Formula & Symmetry & Method & Remark & Total magnetic moment per formula unit [μB] \\
\hline
cubic MgMn2S4 & #227 & LDA & another spin order may be lower & 4.00 \\